When Ge migration by the interstitial mechanism in In2O3 (space group Ia-3) (bixbyite, charge +2) is calculated with DFT-HSE06, the 3D migration energy barrier Em is 0.90 eV.

We ran RPA+ on HSE06's orbitals on diffusion of silicon-site germanium via silicon vacancies in diamond-cubic silicon (neutral charge state) (remark: HSE06's own value at that k-point differs by 0.33 eV from that with the cell's usual sampling, so the defect's levels disperse or its state differs; The program warned of gap_may_close; this method missed its lab check) and found that its energy barrier for migration in three dimensions is 0.57 eV.

When interstitial zinc (Zn_i) diffusion in Zn4TeSe3 (space group #215) (ion charge: 2, path: the easiest) is calculated with r2SCAN+rVV10 on a learned potential's paths, the barrier height for migration is 0.32 eV.

We ran RPA+ on HSE06's orbitals on interstitial ruthenium (Ru_i) diffusion in tetragonal strontium titanate (1+ charge state, unpaired electrons: 1) (remark: The search reached its limit of time before it had tried every likely hop, so a lower path is likelier than usual; The lowest form's or the saddle's largest moves, in the smaller cell and then in HSE06, add up to over 0.8 Å, so HSE06's value is less sure; HSE06's gap at that k-point is only 0.26 eV in one structure, and the RPA is unsure at small gaps; The program warned of gap_may_close and lost_moment; this method missed its lab check) and found that its energy barrier for migration in three dimensions is 1.93 eV.

When N migration by the interstitial mechanism in HfZrO4 (ordered ferroelectric, charge +3) is calculated with DFT-HSE06 (remark: this method missed its lab check), the migration barrier along [1 -1 0] is 1.22 eV.

When Mn migration by the interstitial mechanism in GaP (space group F-43m) (zinc-blende, charge +2, unpaired electrons: 5) is calculated with DFT-HSE06, the 3D migration energy barrier Em is 0.96 eV.

We ran DFT-r2SCAN on interstitial zinc (Zn_i) diffusion in bulk 2H-molybdenum disulfide (neutral charge state) (remark: this method missed its lab check) and found that its barrier height for (0 0 1) in-plane migration is 0.96 eV.

When interstitial calcium (Ca_i) diffusion in monoclinic hafnium oxide (2+ charge state) is calculated with RPA+ on HSE06's orbitals (remark: this method missed its lab check), the barrier height for (-1 0 2) in-plane migration is 2.43 eV.

We ran DFT-HSE06 on interstitial chromium (Cr_i) diffusion in α-quartz germanium dioxide (2+ charge state, unpaired electrons: 4) and found that its migration barrier along [0 0 1] is 0.38 eV.

We ran DFT-r2SCAN on interstitial magnesium (Mg_i) diffusion in rutile tin dioxide (2+ charge state) (remark: this method missed its lab check) and found that its migration barrier along [0 0 1] is 0.32 eV.

When diffusion of gallium-site silicon via gallium vacancies in wurtzite gallium nitride (2- charge state) is calculated with DFT-HSE06, the migration energy for two-dimensional diffusion in the (0 0 1) plane is 3.58 eV and the highest saddle-point energy for solute jumps is 3.58 eV.

We ran DFT-r2SCAN on interstitial arsenic (As_i) diffusion in zincblende cadmium telluride (1- charge state) and found that its 3D migration energy barrier Em is 0.53 eV.

When interstitial zinc (Zn_i) diffusion in diamond-cubic carbon (neutral charge state) is calculated with CCSD(T) embedded in RPA+ (remark: At the lowest form the closed shell isn't the lowest electronic state; In r2SCAN, at the lowest form, the triplet lies only -0.04 eV from the closed shell before it relaxes, and no path was calculated in it; The program warned of embedding_orbital_count_uncertain), the migration barrier along [1 0 -1] is 1.69 eV.

We ran HSE06 on a learned potential's paths on scandium vacancy hopping in ScAlN2 (space group #26) (ion charge: 3, path: the easiest) and found that its barrier height for migration is 1.83 eV.

When diffusion of boron-site magnesium via boron vacancies in zincblende boron nitride (4- charge state) is calculated with DFT-HSE06 (remark: The guest and the vacancy have formal charges of one sign, so they may repel, and be kept together only by the definition), the 3D migration energy barrier Em is 3.23 eV and the highest saddle-point energy for solute jumps is 0.60 eV.

We ran r2SCAN on a learned potential's paths on nitrogen vacancy hopping in 3C-aluminum nitride (ion charge: -3, path: the easiest) and found that its barrier height for migration is 3.06 eV.

When bismuth vacancy hopping in α-bismuth selenide (ion charge: 3, path: the easiest) is calculated with HSE06 on a learned potential's paths, the barrier height for migration is 1.34 eV.

We ran r2SCAN on a learned potential's paths on In migration by the interstitial mechanism in YMgIn (space group P-62m) (path: the easiest) and found that its barrier height for migration is 0.65 eV.

We ran r2SCAN on a learned potential's paths on chlorine vacancy hopping in CaBiO2Cl (space group #11) (ion charge: -1, path: the easiest) and found that its barrier height for migration is 0.24 eV.

We ran CCSD(T) embedded in RPA+ on Ti migration by the vacancy mechanism in TiO2 (rutile, charge -4) (remark: not checked against measurements) and found that its single-hop diffusion barrier at the shortest hop distance of 2.95 Å is 1.90 eV.

We ran HSE06 on a learned potential's paths on aluminum vacancy hopping in Al2Ge2O7 (space group #15) (ion charge: 3, path: the easiest) and found that its barrier height for migration is 1.73 eV.

We ran RPA+ on HSE06's orbitals on interstitial beryllium (Be_i) diffusion in 4H-silicon carbide (2+ charge state) (remark: this method missed its lab check) and found that its barrier height for (0 0 1) in-plane migration is 1.97 eV.

When S migration by the interstitial mechanism in AlAs (zinc-blende, charge -2) is calculated with RPA+ on r2SCAN's orbitals, the energy barrier for migration in three dimensions is 1.46 eV.

When interstitial copper (Cu_i) diffusion in bixbyite scandium oxide (2+ charge state, unpaired electrons: 1) is calculated with DFT-HSE06, the 3D migration energy barrier Em is 0.79 eV.

We ran DFT-HSE06 on diffusion of oxygen-site fluorine via oxygen vacancies in wurtzite zinc oxide (1+ charge state) and found that its migration energy for two-dimensional diffusion in the (0 0 1) plane is 2.54 eV and its highest saddle-point energy for solute jumps is 2.54 eV.